Computed values

AlCrF<sub>6</sub> in R-3 | r2SCAN+U | isochoric molar heat capacity at 50 K: 14.4 J/(mol K) | isochoric molar heat capacity at 100 K: 56.0 J/(mol K) | isochoric molar heat capacity at 200 K: 119.2 J/(mol K) | isochoric molar heat capacity at 298 K: 152.8 J/(mol K) | isochoric molar heat capacity at 600 K: 185.6 J/(mol K) | isochoric molar heat capacity at 1000 K: 194.4 J/(mol K)
BiGeKS<sub>4</sub> in P2<sub>1</sub>/c | r2SCAN+rVV10 | isochoric molar heat capacity at 50 K: 60.2 J/(mol K) | isochoric molar heat capacity at 100 K: 107.8 J/(mol K) | isochoric molar heat capacity at 200 K: 147.0 J/(mol K) | isochoric molar heat capacity at 298 K: 160.3 J/(mol K) | isochoric molar heat capacity at 600 K: 170.8 J/(mol K) | isochoric molar heat capacity at 1000 K: 172.9 J/(mol K)
AgC<sub>3</sub>N<sub>2</sub>H<sub>6</sub>S in P-1 | r2SCAN+rVV10 | isochoric molar heat capacity at 50 K: 46 J/(mol K) | isochoric molar heat capacity at 100 K: 81 J/(mol K) | isochoric molar heat capacity at 200 K: 117 J/(mol K) | isochoric molar heat capacity at 298 K: 144 J/(mol K) | isochoric molar heat capacity at 600 K: 207 J/(mol K) | isochoric molar heat capacity at 1000 K: 254 J/(mol K)
vacancy-ordered double perovskite Cl<sub>6</sub>Cs<sub>2</sub>Pt | r2SCAN+rVV10 | isochoric molar heat capacity at 50 K: 89.1 J/(mol K) | isochoric molar heat capacity at 100 K: 149.4 J/(mol K) | isochoric molar heat capacity at 200 K: 197.1 J/(mol K) | isochoric molar heat capacity at 298 K: 210.6 J/(mol K) | isochoric molar heat capacity at 600 K: 220.5 J/(mol K) | isochoric molar heat capacity at 1000 K: 223.2 J/(mol K)
ThOTe in P4/nmm | r2SCAN+rVV10 | isochoric molar heat capacity at 50 K: 24.3 J/(mol K) | isochoric molar heat capacity at 100 K: 45.0 J/(mol K) | isochoric molar heat capacity at 200 K: 62.1 J/(mol K) | isochoric molar heat capacity at 298 K: 68.4 J/(mol K) | isochoric molar heat capacity at 600 K: 73.2 J/(mol K) | isochoric molar heat capacity at 1000 K: 74.1 J/(mol K)
β-GaSe in P6<sub>3</sub>/mmc | r2SCAN+rVV10 | isochoric molar heat capacity at 50 K: 15.8 J/(mol K) | isochoric molar heat capacity at 100 K: 31.8 J/(mol K) | isochoric molar heat capacity at 200 K: 43.6 J/(mol K) | isochoric molar heat capacity at 298 K: 46.8 J/(mol K) | isochoric molar heat capacity at 600 K: 49.2 J/(mol K) | isochoric molar heat capacity at 1000 K: 49.6 J/(mol K); vs measured: heat capacity 48.5 J/(mol K) (298 K)
PrCrO3 in Pnma | r2SCAN+U | isochoric molar heat capacity at 50 K: 13.0 J/(mol K) | isochoric molar heat capacity at 100 K: 37.0 J/(mol K) | isochoric molar heat capacity at 200 K: 76.0 J/(mol K) | isochoric molar heat capacity at 298 K: 96.5 J/(mol K) | isochoric molar heat capacity at 600 K: 116.0 J/(mol K) | isochoric molar heat capacity at 1000 K: 121.5 J/(mol K)
phosphosiderite (FePO<sub>4</sub>·2H<sub>2</sub>O) | r2SCAN+U | isochoric molar heat capacity at 50 K: 19 J/(mol K) | isochoric molar heat capacity at 100 K: 59 J/(mol K) | isochoric molar heat capacity at 200 K: 121 J/(mol K) | isochoric molar heat capacity at 298 K: 162 J/(mol K) | isochoric molar heat capacity at 600 K: 223 J/(mol K) | isochoric molar heat capacity at 1000 K: 253 J/(mol K); vs measured: FePO4(H2O)2 (strengite, Pbca): heat capacity 43.15 cal/(mol K) (298 K)
Ba2ScAsO6 in Fm-3m | r2SCAN meta-GGA | isochoric molar heat capacity at 50 K: 27 J/(mol K) | isochoric molar heat capacity at 100 K: 82 J/(mol K) | isochoric molar heat capacity at 200 K: 161 J/(mol K) | isochoric molar heat capacity at 298 K: 199 J/(mol K) | isochoric molar heat capacity at 600 K: 235 J/(mol K) | isochoric molar heat capacity at 1000 K: 244 J/(mol K)
ISSm in R-3m | r2SCAN+rVV10 | isochoric molar heat capacity at 50 K: 32.7 J/(mol K) | isochoric molar heat capacity at 100 K: 52.5 J/(mol K) | isochoric molar heat capacity at 200 K: 66.9 J/(mol K) | isochoric molar heat capacity at 298 K: 70.8 J/(mol K) | isochoric molar heat capacity at 600 K: 73.8 J/(mol K) | isochoric molar heat capacity at 1000 K: 74.4 J/(mol K)
HLiO in P4/nmm | r2SCAN+rVV10 | isochoric molar heat capacity at 50 K: 4.8 J/(mol K) | isochoric molar heat capacity at 100 K: 14.4 J/(mol K) | isochoric molar heat capacity at 200 K: 35.1 J/(mol K) | isochoric molar heat capacity at 298 K: 47.4 J/(mol K) | isochoric molar heat capacity at 600 K: 60.6 J/(mol K) | isochoric molar heat capacity at 1000 K: 65.4 J/(mol K); vs measured: heat capacity 11.9 cal/(mol K) (298 K)
cubic Cu3 Er1 Fe4 O12 in Im-3 | r2SCAN+U | isochoric molar heat capacity at 50 K: 48 J/(mol K) | isochoric molar heat capacity at 100 K: 142 J/(mol K) | isochoric molar heat capacity at 200 K: 296 J/(mol K) | isochoric molar heat capacity at 298 K: 380 J/(mol K) | isochoric molar heat capacity at 600 K: 462 J/(mol K) | isochoric molar heat capacity at 1000 K: 486 J/(mol K)
B<sub>2</sub>Ir<sub>3</sub>Th in P6/mmm | r2SCAN meta-GGA | isochoric molar heat capacity at 50 K: 49.8 J/(mol K) | isochoric molar heat capacity at 100 K: 84.6 J/(mol K) | isochoric molar heat capacity at 200 K: 117.0 J/(mol K) | isochoric molar heat capacity at 298 K: 131.4 J/(mol K) | isochoric molar heat capacity at 600 K: 144.6 J/(mol K) | isochoric molar heat capacity at 1000 K: 147.6 J/(mol K)
LiO<sub>2</sub> in Pbca | r2SCAN meta-GGA | isochoric molar heat capacity at 50 K: 9.9 J/(mol K) | isochoric molar heat capacity at 100 K: 29.1 J/(mol K) | isochoric molar heat capacity at 200 K: 50.1 J/(mol K) | isochoric molar heat capacity at 298 K: 58.8 J/(mol K) | isochoric molar heat capacity at 600 K: 68.4 J/(mol K) | isochoric molar heat capacity at 1000 K: 72.3 J/(mol K)
Ba<sub>2</sub>Li<sub>3</sub>N<sub>4</sub>Ta in C2/c | r2SCAN meta-GGA | isochoric molar heat capacity at 50 K: 49 J/(mol K) | isochoric molar heat capacity at 100 K: 98 J/(mol K) | isochoric molar heat capacity at 200 K: 163 J/(mol K) | isochoric molar heat capacity at 298 K: 198 J/(mol K) | isochoric molar heat capacity at 600 K: 233 J/(mol K) | isochoric molar heat capacity at 1000 K: 243 J/(mol K)
Tb3GaO6 in Cmc21 | r2SCAN meta-GGA | isochoric molar heat capacity at 50 K: 35 J/(mol K) | isochoric molar heat capacity at 100 K: 87 J/(mol K) | isochoric molar heat capacity at 200 K: 161 J/(mol K) | isochoric molar heat capacity at 298 K: 198 J/(mol K) | isochoric molar heat capacity at 600 K: 234 J/(mol K) | isochoric molar heat capacity at 1000 K: 244 J/(mol K)